[DFT-r2SCAN] monoclinic MoTa12O33 (C2, No. 5), neutral molybdenum vacancy, Mo-rich limit: change of net moment = 0.0 μB
[r²SCAN+rVV10] monoclinic CdMg2Se3 (Cc, No. 9), neutral magnesium vacancy, lattice site 4a (0 0.08 0), μ_Mg at the Mg-rich limit: change of net moment = 0.0 μB
[DFT-r2SCAN] monoclinic Ti2In2O7 (C2/m, No. 12), neutral titanium vacancy, Ti-rich limit: change of net moment = 0.0 μB
[DFT-r2SCAN] trigonal Nb4Sr5O15 (P-3c1, No. 165), neutral strontium vacancy, 4d (1/3, 2/3, z) with z = 0.03, Sr-rich chemical potentials: change of net moment = 0.0 μB
[DFT-r2SCAN] α-MgSO4, neutral sulfur vacancy, S-rich limit: change of net moment = 0.0 μB
[r²SCAN+U] rhombohedral NiBa3O4 (R-3, No. 148), neutral oxygen vacancy, 18f site at (0.0, 0.77, 0.25), O-rich conditions: change of net moment = 2 μB
[r²SCAN+U] Magnéli phase Ti6O11 (P-1, No. 2), neutral titanium vacancy, Wyckoff 2i, x = 0.18, y = 0.3, z = 0.07, titanium-rich growth (remark: Another defect let the crystal relax to a form that is 1 meV per atom lower, so the crystal is unstable at 0 K): change of net moment = 2 μB
[r²SCAN+U] La2NiO4 (Cmce), neutral O vacancy, site 8e at 0.25 0.49 0.25, O-rich: change of net moment = 0.0 μB
[r²SCAN+U] tetragonal WV2O6 (P4_2/mnm, No. 136), neutral oxygen vacancy, Wyckoff position 8j (0.3, 0.3, 0.34), O-rich limit: change of net moment = 2 μB